DFT results

We ran r²SCAN on Ga₃Ag₂Ba₂ [C2/m] and found that its bare conduction-electron plasma energy E_p is 3.42 eV, its lowest bare plasma energy over all polarisations is 3.11 eV, its lowest plasmon energy ħω_pl is 9.93 eV, its localised surface plasmon Q factor (−ε_1/ε_2) for 633 nm light is 0.24, its α_s (opaque sample) is 41 % and its T_lum (film thickness 10 nm) is 27 %.

We ran r²SCAN on Rh₄TiY₂As₃ [P-4m2] and found that its bare conduction-electron plasma energy E_p is 2.10 eV, its lowest plasmon energy ħω_pl is 17.20 eV, its α_s (opaque sample) is 51 %, its T_lum (film thickness 10 nm) is 24 %, its width of the photon-energy range with hyperbolic dispersion is 0.00 eV and its mean imaginary dielectric constant ε₂ due to interband transitions at wavelengths of 800 to 2500 nm is 25.

We ran r²SCAN on PdLaGe₂ [Immm] and found that its bare conduction-electron plasma energy E_p is 3.44 eV, its lowest bare plasma energy over all polarisations is 2.48 eV, its lowest plasmon energy ħω_pl is 14.82 eV, its α_s (opaque sample) is 46 %, its T_lum (film thickness 10 nm) is 27 % and its width of the photon-energy range with hyperbolic dispersion is 0.00 eV.

We ran r²SCAN on Co4In [I4/m] and found that its bare conduction-electron plasma energy E_p is 6.54 eV, its lowest bare plasma energy over all polarisations is 6.45 eV, its lowest plasmon energy ħω_pl is 13.52 eV, its localised surface plasmon Q factor (−ε_1/ε_2) for 633 nm light is 0.39, its α_s (opaque sample) is 33 % and its T_lum (film thickness 10 nm) is 27 %.

When HfNi4Pd [F-43m] is calculated with r²SCAN, the bare conduction-electron plasma energy E_p is 3.21 eV, the lowest plasmon energy ħω_pl is 9.42 eV, the localised surface plasmon Q factor (−ε_1/ε_2) for 633 nm light is 0.45, the α_s (opaque sample) is 35 %, the T_lum (film thickness 10 nm) is 23 % and the mean imaginary dielectric constant ε₂ due to interband transitions at wavelengths of 800 to 2500 nm is 62.

We ran r²SCAN on NbScAs [Pnma] and found that its bare conduction-electron plasma energy E_p is 2.87 eV, its lowest bare plasma energy over all polarisations is 2.25 eV, its lowest plasmon energy ħω_pl is 18.64 eV, its α_s (opaque sample) is 49 %, its T_lum (film thickness 10 nm) is 24 % and its width of the photon-energy range with hyperbolic dispersion is 0.00 eV.

When RhNiCo₂ [Pmma] is calculated with r²SCAN, the bare conduction-electron plasma energy E_p is 6.00 eV, the lowest bare plasma energy over all polarisations is 5.77 eV, the localised surface plasmon Q factor (−ε_1/ε_2) for 633 nm light is 0.47, the α_s (opaque sample) is 28 %, the T_lum (film thickness 10 nm) is 16 % and the width of the photon-energy range with hyperbolic dispersion is 0.00 eV.

When ZnCuTe₂ [I-42d] is calculated with r2SCAN+rVV10, the bare conduction-electron plasma energy E_p is 3.99 eV, the lowest bare plasma energy over all polarisations is 3.87 eV, the lowest plasmon energy ħω_pl is 1.88 eV, the energy width of the transparent range above the plasmon is 1.07 eV, the α_s (opaque sample) is 54 % and the T_lum (film thickness 10 nm) is 89 %.

When Zn₁₇Y₂ [R-3m] is calculated with r²SCAN, the bare conduction-electron plasma energy E_p is 4.45 eV, the lowest bare plasma energy over all polarisations is 4.37 eV, the lowest plasmon energy ħω_pl is 12.74 eV, the α_s (opaque sample) is 35 %, the T_lum (film thickness 10 nm) is 14 % and the width of the photon-energy range with hyperbolic dispersion is 0.00 eV.

We ran r²SCAN on Sn₃Pt₄RhLa₂ [P-4m2] and found that its bare conduction-electron plasma energy E_p is 3.13 eV, its lowest bare plasma energy over all polarisations is 2.20 eV, its lowest plasmon energy ħω_pl is 13.37 eV, its localised surface plasmon Q factor (−ε_1/ε_2) for 633 nm light is 0.03, its α_s (opaque sample) is 44 % and its T_lum (film thickness 10 nm) is 30 %.

We ran r²SCAN on Al₄IrRh₂La [R-3m] and found that its bare conduction-electron plasma energy E_p is 4.01 eV, its lowest bare plasma energy over all polarisations is 1.97 eV, its lowest plasmon energy ħω_pl is 16.12 eV, its α_s (opaque sample) is 46 %, its T_lum (film thickness 10 nm) is 30 % and its width of the photon-energy range with hyperbolic dispersion is 0.00 eV.

When InNi₂Er₂ [P4/mbm] is calculated with r²SCAN, the bare conduction-electron plasma energy E_p is 3.93 eV, the lowest bare plasma energy over all polarisations is 3.55 eV, the lowest plasmon energy ħω_pl is 14.00 eV, the localised surface plasmon Q factor (−ε_1/ε_2) for 633 nm light is 0.21, the α_s (opaque sample) is 38 % and the T_lum (film thickness 10 nm) is 26 %.